DFT results

Compound  Space group  Case  Theory  Remark  Result
SrIrNiSb2  P4/nmm  -  GGA-PBEsol  -  theoretical band gap 0.00 eV
RbMgRhH6  No. 216  -  HSE06+BSE  -  energy of the first bright exciton 3.585 eV; n(589 nm) with excitonic effects 2.244
Cs2HgPdCl6  I4/mmm  -  r²SCAN+rVV10  -  n(Cs 5p) per atom summed over filled states 6.0; occupied Cs 5p band center relative to the valence band maximum -7.19 eV; n(Hg 5d) per atom summed over filled states 9.9; occupied Hg 5d band center relative to the valence band maximum -6.59 eV; n(Pd 4d) per atom summed over filled states 8.7; occupied Pd 4d band center relative to the valence band maximum -1.90 eV
La2BiF11  Ibam  -  r²SCAN  -  me* (DOS) 1.2 m_e; conduction-band effective DOS at room temperature 3.3e+19 per cm³; gap to the next-higher conduction band 0.10 eV; hole effective mass 13 m_e; valence band DOS mass 22 m_e; Nv at room temperature 2.5e+21 per cm³
MgYAuCu  F-43m  -  GGA-PBEsol  -  C44 21.25 GPa; Poisson's ratio (Voigt–Reuss–Hill average) 0.388; vL (polycrystal) 3.740 km s⁻¹; transverse acoustic velocity vT in polycrystalline form 1.597 km s⁻¹; Debye characteristic temperature from elastic data 201.7 K
Li3CoH6  No. 12  -  r²SCAN  -  electric field gradient Vzz at Co -0.27 ×10²¹ V/m²; electric field gradient asymmetry η at the cobalt nucleus 0.97; unsigned quadrupole coupling constant (QCC) of Co 2.73 MHz; position of the highest-frequency peak in the cobalt NQR spectrum 0.526 MHz
amorphous Se-Te-Ge (45 at.% Te and 5 at.% Ge, balance Se)  -  -  r²SCAN+rVV10  a learned potential made the glass  mass density ρm 5.02 g/cm3
Cs2SiAs2  No. 72  (110) face, top layer Cs, then As  r²SCAN+rVV10  The ionisation energy lies outside the usual range, so it may be wrong  out-of-plane displacement of outer cesium atoms (positive away from the slab centre) -0.12 Å
Rb2SrMnBr6  Fm-3m  -  HSE  -  magnitude of the largest Mn magnetic moment within atomic spheres 4.54 μ_B
Y8NiSe3S4  No. 166  -  r²SCAN  -  n(Y 4d) per atom summed over filled states 2.2; n(Ni 3d) per atom summed over filled states 8.8; centre of gravity of the occupied Ni 3d states with respect to the Fermi energy -2.12 eV; n(Se 4p) per atom summed over filled states 4.6; centre of gravity of the occupied Se 4p states with respect to the Fermi energy -4.93 eV; n(S 3p) per atom summed over filled states 4.7
rhombohedral Bi2Se3  -  interstitial Bi diffusion, ion charge: 3, path: the easiest  HSE06 on a learned potential's paths  -  migration energy 1.06 eV
CoWF6  No. 148  -  LDA  doubtful: it relaxed to a cell whose proportions differ from the given one's by over 8%  ΔHf -2.47 eV atom⁻¹
Ba4AsBiO  I4mm  -  HSE  doubtful: it includes the strain energy of another functional's geometry  ΔHf -1.64 eV atom⁻¹
Ta5GeB2  I4/mcm  -  r²SCAN  -  Δa/a0 in percent at a ΔV/V0 of 1% 0.32; percentage change in lattice constant c for a volume change of 1% 0.36
GeS (100)/hexagonal MoTe2 (0001) heterojunction  -  -  r²SCAN+rVV10 with HSE06 band edges  -  valence band lineup (film measured from the substrate) -0.01 eV; conduction band lineup (film measured from the substrate) 0.47 eV
Ga2V2O7  No. 15  -  r²SCAN+U and HSE06  -  electronic contribution to the dielectric constant 4.48; ionic permittivity 11.9; refractive index n 2.12; birefringence δ 0.261; sub-bandgap reflectance 0.128; electronic part of the polarisability (αel) 16.8 Å³ per formula unit
CoIn2  No. 70  (100) face, film thickness 7.7 Å  HSE  doubtful  spin polarization near the Fermi level 10.14 %
Sr2MnPt3Sn4  P-4m2  -  r²SCAN+SOC  -  net spin magnetization 0.19 T
Mg6RhAu2  No. 164  -  r²SCAN  -  plasma frequency ωp 6.12 eV; Fermi velocity vF (rms) 8.76 ×10⁵ m/s; ρ0λ product 11.8 ×10⁻¹⁶ Ω m²; lowest free-carrier plasma energy 5.74 eV; largest intraband plasma frequency 6.31 eV; ρλ product along the best axis 11.2 ×10⁻¹⁶ Ω m²
BaPt2SnBi  No. 11  -  r²SCAN+rVV10  -  ΔHf -0.78 eV atom⁻¹
1L-WTeS/1L-MoS2  -  -  r²SCAN+rVV10 with HSE06 band edges  this method failed a lab check: barrier for holes  valence band lineup (bottom layer measured from the top layer) -0.206 eV
BaYCuSeS2  Cmcm  holes  r²SCAN+SOC  -  peak thermoelectric power factor per relaxation time at room temperature 8.7 ×10¹⁰ W/(m K² s); peak thermoelectric power factor per relaxation time at 600 K 21 ×10¹⁰ W/(m K² s); peak thermoelectric power factor per relaxation time at 900 K 29 ×10¹⁰ W/(m K² s)
Cs4Ag2PAs  Amm2  -  LDA  -  mh* (harmonic average over directions) 1.004 m_e
SrCa8Ag6  No. 148  -  r²SCAN  -  mean Bader atomic volume of strontium 22.9 Å3; mean Bader atomic volume of calcium 18.4 Å3; mean Bader atomic volume of silver 47.7 Å3
Ba3SiO5  No. 140  vanadium on the Si site  r²SCAN with HSE06 band edges  -  unpaired electron number in the q = +1 state 0.00; unpaired electron number in the q = 0 state 1; unpaired electron number in the q = -1 state 2; unpaired electron number in the q = -2 state 3
BaSrPBr  No. 160  -  r²SCAN+rVV10  -  me* (DOS) 1.1 m_e; conduction-band effective DOS at room temperature 3e+19 per cm³; gap to the next-higher conduction band 1.86 eV; hole effective mass 3.8 m_e; valence band DOS mass 17 m_e; Nv at room temperature 1.8e+21 per cm³
Ba2VSe4  P21/m  -  r²SCAN+rVV10  -  pressure coefficient of the band gap dE_g/dP -20.6 meV/GPa; theoretical volume deformation potential of the band gap aV 0.58 eV; theoretical direct-gap volume deformation potential aV 0.82 eV; volume scaling exponent of the magnetic moment 0.06; bulk modulus −V(∂P/∂V) 28.2 GPa
Cu2AlBSe4  No. 82  missing Se atom (v_Se)  r²SCAN with HSE06 band edges  -  spectral width of the emission at room temperature (e⁻ capture, initial q = 0) 0.27 eV
C7H4Cl2O  No. 4  (001) in-plane biaxial strain of +3%, no out-of-plane cell relaxation  r²SCAN+D4  -  conduction-band effective mass 4.11 m_e
KPrS2  R-3m  at 600 K  r²SCAN+rVV10  -  v_median of heat carriers along the axis of largest κ 1.8 km s⁻¹; median lifetime of heat-carrying phonons along the direction of highest thermal conductivity 4.1 ps
Pd6PtAu  No. 12  -  r²SCAN+SOC  -  MAE density 2.14 MJ/m³; magnetic hardness parameter 6.54; theoretical maximum energy product 13 kJ/m³; net spin magnetization 0.25 T
CoI3  No. 148  under an applied pressure of 6 GPa  rVV10  -  atomic volume 26.8 Å³ per atom